U₃PaRb₄S₁₂ (space group Im3̄m) by r2SCAN+rVV10 => ΔH_f -1.68 eV/atom
Hf3Co5B2 (space group P4/mbm) by DFT-r2SCAN => ΔH_f -0.48 eV/atom